{"formula": "OsTlBr6", "sg": "R-3m", "xc": "SCAN+rVV10", "net moment [μB/formula unit]": 0.00}
{"formula": "Mn4V2O13", "sg": "Fmmm", "xc": "r2SCAN", "remark": "another spin order may be lower", "net moment per formula unit [μB]": 12.01}
{"formula": "WVS2Te2", "sg": "P3m1, #156", "xc": "r2SCAN+rVV10", "remark": "another spin order may be lower", "total magnetic moment [μB per formula unit]": 0.99}
{"formula": "cesium hexafluororhenate(IV)", "sg": "P-3m1, #164", "xc": "PBEsol", "remark": "other calculations of this phase find no net moment", "net moment [μB/formula unit]": 3.00}
{"formula": "GeCH3F3", "sg": "R3m", "xc": "rev-vdW-DF2", "magnetic moment per formula unit [μB]": 0.00}
{"formula": "Ca4BiO4", "sg": "I4/mmm", "xc": "rev-vdW-DF2", "net moment [μB/formula unit]": 0.00}
{"formula": "CaLiH", "sg": "P4/nmm, #129", "xc": "r2SCAN", "total spin moment per formula unit [μB]": 0.00}
{"formula": "copper(II) ferrite", "sg": "I-4, #82", "xc": "r2SCAN", "net moment per formula unit [μB]": 1.00}